Calculated properties

We ran DFT (r2SCAN) on orthorhombic Si2GeSn [No. 42] (at a pressure of 1 GPa) and found that its maximum first-shell Sn–neighbour separation r_max is 2.614 Å and its (V − V0)/V0 is -1.438 %.